Y3GeTe2 [P-3m1] was studied in r2SCAN+rVV10, where its states at Fermi level with spin-orbit coupling equals 0.31 per eV per atom.

TiRhIrCu [Pmmm] was studied in r2SCAN, where its permittivity at 633 nm (ε1) equals 17 and its permittivity at 633 nm (ε2) equals 46.

CsCePdTe₃ [Cmcm] was studied in r2SCAN+rVV10, where its energy of formation equals -1.14 eV/atom.

Electrons as charge carriers in KCdCl₃ [Pnma] was studied in r2SCAN + SOC, where its Seebeck coefficient at 300 K (doping 1e+18 per cm³) equals -389 μV/K, its Seebeck coefficient at 300 K (doping 1e+19 per cm³) equals -200 μV/K and its Seebeck coefficient at 300 K (doping 1e+20 per cm³) equals -64 μV/K.